Simulation summary

Crystal, Symmetry, Functional, Result
Fr2NpO2Br4, P21/c, r2SCAN+rVV10, density of states effective mass for electrons 26 m₀; Nc at 300 K 3.4e+21 cm^-3; energy separation to the next conduction band of the same spin 0.00 eV; density-of-states mass md* for holes 25 m₀; Nv at 300 K 3.2e+21 cm^-3; E(VB) − E(VB−1) in the spin channel of the valence-band maximum 0.35 eV
CsEuI2Cl, P4/mbm, r2SCAN+rVV10, density of states effective mass for electrons 0.70 m₀; Nc at 300 K 1.5e+19 cm^-3; energy separation to the next conduction band of the same spin 0.17 eV; valence-band hole effective mass 15 m₀; density-of-states mass md* for holes 14 m₀; Nv at 300 K 1.3e+21 cm^-3
Na2LiGaI4, P2/m, r2SCAN+rVV10, density of states effective mass for electrons 0.83 m₀; Nc at 300 K 1.9e+19 cm^-3; ΔE to next CB 0.28 eV; valence-band hole effective mass 1.3 m₀; density-of-states mass md* for holes 3.3 m₀; Nv at 300 K 1.5e+20 cm^-3
PdTeO3, C2/m, r2SCAN+rVV10, density of states effective mass for electrons 4.4 m₀; Nc at 300 K 2.3e+20 cm^-3; ΔE to next CB 0.10 eV; valence-band hole effective mass 1.9 m₀; density-of-states mass md* for holes 5.3 m₀; Nv at 300 K 3.1e+20 cm^-3
BiCdFeO4, Cmcm, r2SCAN+U, density of states effective mass for electrons 2.7 m₀; Nc at 300 K 1.1e+20 cm^-3; energy separation to the next conduction band of the same spin 0.15 eV; valence-band hole effective mass 1.4 m₀; density-of-states mass md* for holes 1.7 m₀; Nv at 300 K 5.6e+19 cm^-3
AgZnVO4, I-4, DFT-r2SCAN, density of states effective mass for electrons 1.6 m₀; Nc at 300 K 5.2e+19 cm^-3; ΔE to next CB 0.65 eV; valence-band hole effective mass 7.7 m₀; density-of-states mass md* for holes 27 m₀; Nv at 300 K 3.5e+21 cm^-3
SrCo(PO4)2, R-3, r2SCAN+U, density of states effective mass for electrons 11 m₀; Nc at 300 K 9.5e+20 cm^-3; energy separation to the next conduction band of the same spin 0.23 eV; valence-band hole effective mass 4.4 m₀; density-of-states mass md* for holes 8.2 m₀; Nv at 300 K 5.9e+20 cm^-3
NaLiNpSe3, P21/m, r2SCAN+rVV10, density of states effective mass for electrons 19 m₀; Nc at 300 K 2e+21 cm^-3; energy separation to the next conduction band of the same spin 0.00 eV; valence-band hole effective mass 4.9 m₀; density-of-states mass md* for holes 6.8 m₀; Nv at 300 K 4.4e+20 cm^-3
C15H12S4, P21212, r2SCAN+rVV10, density of states effective mass for electrons 4.6 m₀; Nc at 300 K 2.5e+20 cm^-3; ΔE to next CB 0.00 eV; valence-band hole effective mass 9.8 m₀; density-of-states mass md* for holes 7.6 m₀; Nv at 300 K 5.2e+20 cm^-3
RbKHgF6, P3m1, DFT-r2SCAN, density of states effective mass for electrons 11 m₀; Nc at 300 K 9.1e+20 cm^-3; energy separation to the next conduction band of the same spin 0.06 eV; valence-band hole effective mass 6.6 m₀; density-of-states mass md* for holes 11 m₀; Nv at 300 K 9.3e+20 cm^-3
Cu2Sc2Ge4O13, P21/m, DFT-r2SCAN, density of states effective mass for electrons 21 m₀; Nc at 300 K 2.4e+21 cm^-3; energy separation to the next conduction band of the same spin 0.00 eV; valence-band hole effective mass 16 m₀; density-of-states mass md* for holes 9.1 m₀; Nv at 300 K 6.8e+20 cm^-3
PuO2(IO3)2, P21/c, r2SCAN+rVV10, density of states effective mass for electrons 13 m₀; Nc at 300 K 1.2e+21 cm^-3; energy separation to the next conduction band of the same spin 0.00 eV; separation between Ec↑ and Ec↓ 0.37 eV; valence-band hole effective mass 8.4 m₀; density-of-states mass md* for holes 5.6 m₀
CuAlF6, R-3, DFT-r2SCAN, density of states effective mass for electrons 17 m₀; Nc at 300 K 1.7e+21 cm^-3; energy separation to the next conduction band of the same spin 0.00 eV; valence-band hole effective mass 7.7 m₀; density-of-states mass md* for holes 16 m₀; Nv at 300 K 1.6e+21 cm^-3
SrHAsO4·H2O, Pbca, DFT-r2SCAN, density of states effective mass for electrons 0.49 m₀; Nc at 300 K 8.6e+18 cm^-3; ΔE to next CB 0.61 eV; valence-band hole effective mass 41 m₀; density-of-states mass md* for holes 25 m₀; Nv at 300 K 3.2e+21 cm^-3
TaIBr3, Immm, r2SCAN+rVV10, density of states effective mass for electrons 3.0 m₀; Nc at 300 K 1.3e+20 cm^-3; ΔE to next CB 0.37 eV; valence-band hole effective mass 6.9 m₀; density-of-states mass md* for holes 14 m₀; Nv at 300 K 1.3e+21 cm^-3
Ca2CrAsO6, P21/m, r2SCAN+U, density of states effective mass for electrons 1.1 m₀; Nc at 300 K 3e+19 cm^-3; energy separation to the next conduction band of the same spin 0.72 eV; valence-band hole effective mass 5.1 m₀; density-of-states mass md* for holes 4.9 m₀; Nv at 300 K 2.8e+20 cm^-3
Cs2CeF6, P-3m1, DFT-r2SCAN, density of states effective mass for electrons 45 m₀; Nc at 300 K 7.5e+21 cm^-3; ΔE to next CB 0.25 eV; valence-band hole effective mass 8.1 m₀; density-of-states mass md* for holes 14 m₀; Nv at 300 K 1.3e+21 cm^-3
Au3VSe4, P-43m, r2SCAN+rVV10, density of states effective mass for electrons 5.8 m₀; Nc at 300 K 3.5e+20 cm^-3; ΔE to next CB 0.03 eV; valence-band hole effective mass 0.54 m₀; density-of-states mass md* for holes 1.2 m₀; Nv at 300 K 3.2e+19 cm^-3
C17H12Mn2O5, Pmn21, r2SCAN+rVV10, density of states effective mass for electrons 13 m₀; Nc at 300 K 1.1e+21 cm^-3; ΔE to next CB 0.00 eV; density-of-states mass md* for holes 23 m₀; Nv at 300 K 2.7e+21 cm^-3; energy separation between the two highest valence bands 0.00 eV
Sr2TeI2, P-3m1, r2SCAN+rVV10, density of states effective mass for electrons 1.3 m₀; Nc at 300 K 3.6e+19 cm^-3; ΔE to next CB 1.54 eV; valence-band hole effective mass 1.4 m₀; density-of-states mass md* for holes 2.7 m₀; Nv at 300 K 1.1e+20 cm^-3
InVF6, P-31c, r2SCAN+U, density of states effective mass for electrons 22 m₀; Nc at 300 K 2.5e+21 cm^-3; energy separation to the next conduction band of the same spin 0.00 eV; separation between Ec↑ and Ec↓ 1.22 eV; valence-band hole effective mass 31 m₀; density-of-states mass md* for holes 24 m₀
RhSnSbO6, P42nm, DFT-r2SCAN, density of states effective mass for electrons 0.54 m₀; Nc at 300 K 9.9e+18 cm^-3; ΔE to next CB 0.14 eV; valence-band hole effective mass 7.7 m₀; density-of-states mass md* for holes 9.9 m₀; Nv at 300 K 7.8e+20 cm^-3
C15H15N5O4, P-1, r2SCAN+rVV10, density of states effective mass for electrons 11 m₀; Nc at 300 K 9.6e+20 cm^-3; ΔE to next CB 0.03 eV; valence-band hole effective mass 12 m₀; density-of-states mass md* for holes 8.5 m₀; Nv at 300 K 6.2e+20 cm^-3
arsenopyrite-type RhP2, P21/c, DFT-r2SCAN, density of states effective mass for electrons 2.0 m₀; Nc at 300 K 6.9e+19 cm^-3; ΔE to next CB 0.71 eV; valence-band hole effective mass 0.37 m₀; density-of-states mass md* for holes 1.3 m₀; Nv at 300 K 3.9e+19 cm^-3